## triclinic C28H28N2O4 [P-1]
r2SCAN+rVV10 results
electron effective mass m*: 8.20 m₀

## trigonal Te(10-10)/tetragonal K2HgO2(001) junction, coincidence cell 2
r2SCAN+rVV10 with HSE06 band edges results
barrier height for holes going from Te to K2HgO2: 0.359 eV
barrier height for electrons going from K2HgO2 to Te: -2.52 eV

## Ag0.5Cu0.5InSe2 [I-42d], random alloy
r2SCAN+rVV10 results
alloy mixing energy E_mix: 4.4 meV/atom
Ω (regular solution model): 0.070 eV per shared site
ρ: 5.76 g/cm3
deviation from Vegard's law, (V − V_Vegard)/V_Vegard: -0.2 %

## trigonal Zn6RhY2(11-20) surface [P-3m1], 5.6 Å thick film
HSE12s results
calculated bandgap: 0.00 eV

## monoclinic SnReTeS2Se [Cm]
optB88-vdW results
electronic DOS in a window of about ±0.4 eV centered on the Fermi energy: 0.406 states/eV per atom

## hexagonal VScC2 [P-6m2]
r2SCAN results
electrical resistivity due to phonon scattering at 300 K in the direction of highest conductivity (r²SCAN plus any spin-orbit coupling correction): 11.54 uOhm cm

## orthorhombic Nb2Ta2CaNa2O8 [Pbcm]
r2SCAN results
ρ: 7.24 g/cm3
energy relative to the most stable decomposition products: 28 meV/atom
E_coh per atom: 6.36 eV atom⁻¹

## Tl2MnSnTe4 [I-42m]
HSE06 results
high-frequency dielectric constant ε∞: 10.9
refractive index (RI): 3.30
birefringence δ: 0.114
R (below Eg): 0.287
electronic part of the polarisability (αel): 47.0 Å³ per formula unit

## 2D heterostructure BiOBr/SnS2
r2SCAN+rVV10 with HSE06 band edges results
barrier height for electrons going from SnS2 to BiOBr: 0.058 eV

## rhombohedral Rh3Ca2Ge [R-3m]
r2SCAN results
absorptive part of the interband relative permittivity at 0.5 eV: 54
absorptive part of the interband relative permittivity at 0.75 eV: 50
absorptive part of the interband relative permittivity at 1 eV: 34
absorptive part of the interband relative permittivity at 1.25 eV: 29
absorptive part of the interband relative permittivity at 1.5 eV: 27
absorptive part of the interband relative permittivity at 2 eV: 21

## SrFe(SeO4)2 [P-1]
r2SCAN+U results
shear modulus: 30.0 GPa
E-modulus: 77.0 GPa
Poisson's ratio ν: 0.28
ρ: 4.57 g/cm3
bulk modulus −V(∂P/∂V): 57.3 GPa
universal elastic anisotropy index: 0.67

## monoclinic ordered CuAlTe0.5Se1.5 [C2], missing tellurium atom
r2SCAN with HSE06 band edges results
zero-phonon energy for hole capture at a centre of charge +1: 1.10 eV
reorganisation energy λ for hole capture by a centre of charge +1: 0.05 eV
average phonon energy ⟨ħω⟩ for hole trapping at a defect of charge +1: 24 meV
Huang–Rhys factor (lower bound) for hole capture in the +1 charge state: 2.3
classical energy barrier for hole capture by multiphonon emission at charge +1: 5.02 eV
luminescence peak if a centre of charge +1 captures a hole radiatively: 1.04 eV